Calculated properties

crystal; symmetry; case; method; remark; result; lab value
Ba2 Bi1 O6 Tl1; C2/m, no. 12; -; r²SCAN; -; "electrons per atom (filled shells, Tl 6s) 0.8; band centre from the valence band top (filled shells, Tl 6s) -5.45 eV; electrons per atom (filled shells, Tl 6p) 0.7; band centre from the valence band top (filled shells, Tl 6p) -2.97 eV; electrons per atom (filled shells, Ba 5p) 5.9; band centre from the valence band top (filled shells, Ba 5p) -10.46 eV"; -
Mn3Sn2; Pnma; -; r²SCAN; -; calculated band gap with spin-orbit coupling 0.00 eV; -
Cu4 Ge3 O8; R-3m, no. 166; temperature: 600, doping: 21; a constant relaxation time in r2SCAN with spin-orbit coupling; -; Seebeck coefficient with 10²¹ holes per cm³ at 600 K from the bands alone 213 μV/K; -
Rh(111) on ZnWO4(010) (wolframite structure); -; -; r2SCAN+rVV10; this method failed a lab check: a work of adhesion's change between two substrates; "work of separation 1.22 J/m²; work of adhesion (at most twice the metal's surface energy) 1.22 J/m²; contact angle 123 degrees"; -
Ba3 O6 Pt1 Zn1; R-3c, no. 167; -; HSE06; -; "calculated least direct gap 4.39 eV; calculated band gap with spin-orbit coupling 4.20 eV; calculated least direct gap with spin-orbit coupling 4.26 eV"; -
Pb1 Sn2 Sr1; R-3m, no. 166; -; linear response in r2SCAN; -; electron-phonon coupling λ 0.87; -
beta-tellurium trioxide; -; evaluated at temperature T = 600 K; r²SCAN; -; "lattice thermal conductivity (a) 22 W/(m K); lattice thermal conductivity (b) 22 W/(m K); lattice thermal conductivity (c) 34 W/(m K)"; -
triclinic ruthenium tetraphosphide; -; -; r²SCAN; -; "energy above hull 0.0 meV/atom; cohesive energy 4.50 eV/atom; density 4.79 g/cm³"; density 4.84 g/cm³ (h (triclinic), 298 K, X-ray density)
P-3m1 MgI2(0001) on Fd-3m Ge(111); -; -; r2SCAN+rVV10 with HSE06 band edges; -; "valence offset (film less substrate) -2.10 eV; conduction offset (film less substrate) 1.36 eV"; -
2H-tungsten ditelluride; -; -; r²SCAN; -; "mean electronic permittivity 14.40; mean static permittivity 15.1; mean polar phonon 26 meV; mean phonon 18 meV"; -
Ir4 Mn1 V3; Cmmm, no. 65; -; r²SCAN; -; formation energy -0.54 eV per atom; -
Nb1 Sb4 V1; Cm, no. 8; -; r²SCAN; -; "elastic constant (C44) 96.9 GPa; elastic constant (C55) 69.5 GPa; elastic constant (C66) 63.6 GPa; elastic constant (C15) 7.0 GPa; elastic constant (C25) 12.8 GPa; elastic constant (C35) -11.3 GPa"; -
Ba2 La1 O6 Ru1; C2/m, no. 12; -; HSE06; -; calculated band gap 2.42 eV; -
La3ScH4I8; Imm2; -; r2SCAN+D3(BJ); -; formation energy -1.59 eV per atom; -
NaBaSF; P4/nmm; -; PBEsol; -; static dielectric constant 11.9; -
Ge1 O5 Sc2; C2/c, no. 15; electron transport; r2SCAN+SOC; -; "Seebeck coefficient at 300 K (doping 1e+18 per cm³) -535 μV/K; Seebeck coefficient at 300 K (doping 1e+19 per cm³) -343 μV/K; Seebeck coefficient at 300 K (doping 1e+20 per cm³) -188 μV/K; Seebeck coefficient at 300 K (doping 1e+21 per cm³) -94 μV/K"; -